DFT results

When Cl$_2$O (chlorine(I) oxide) (space group #44) is calculated with BSE on r2SCAN, the O K-edge linear dichroism is 16.08 Mb and the BSE core-exciton binding energy of the first O K-edge peak is 3.8 eV.